DFT results

Calculations on tetragonal Cr3Pd12Cu intermetallic (P4/mmm, #123) with r2SCAN yield a slope of ln(magnetic moment) vs. ln(volume) of 0.58 and a bulk modulus −V(∂P/∂V) of 170 GPa.

With r2SCAN, we obtain for tetragonal Ni4PtCu4 intermetallic (I4/mmm, #139) a slope of ln(magnetic moment) vs. ln(volume) of 4.92 and a bulk modulus −V(∂P/∂V) of 189 GPa.

Calculations on tetragonal Ti2ZnAl intermetallic (P4/mmm, #123) with r2SCAN yield a slope of ln(magnetic moment) vs. ln(volume) of 0.72 and a bulk modulus −V(∂P/∂V) of 115 GPa.

With r2SCAN, we obtain for hexagonal Ti5Ga3S (titanium gallium sulfide) (P6_3/mcm, #193) a slope of ln(magnetic moment) vs. ln(volume) of 2.37 and a bulk modulus −V(∂P/∂V) of 129 GPa.